{"compound": "orthorhombic TiMnSi2", "space_group": "Immm, #71", "method": "r²SCAN", "calculated bandgap [eV]": 0.0}
{"compound": "TlNO3-II", "space_group": "P31", "method": "HSE06", "calculated bandgap [eV]": 4.7}
{"compound": "rhombohedral GeSbTe3", "space_group": "R-3, #148", "method": "r2SCAN+rVV10", "calculated bandgap [eV]": 0.3}
{"compound": "orthorhombic HgScAu", "space_group": "Cmcm, #63", "method": "PBEsol", "calculated bandgap [eV]": 0.0}
{"compound": "Ga2Te3", "space_group": "Cc", "method": "HSE06", "calculated bandgap [eV]": 1.4, "experiment": "Ga2Te3 (sphalerite, F-43m): band gap 1.35 eV (298 K)"}
{"compound": "C54 TiSi2", "space_group": "Fddd", "method": "HSE06", "calculated bandgap [eV]": 0.0, "experiment": "band gap 0 eV (face-centred orthorhombic, a metal, no gap)"}
{"compound": "orthorhombic Pm2GaSbO7", "space_group": "Imma, #74", "method": "HSE06", "remark": "4f levels left out", "calculated bandgap [eV]": 4.1}
{"compound": "cubic LaRhTe", "space_group": "F-43m, #216", "method": "HSE06", "calculated bandgap [eV]": 1.3}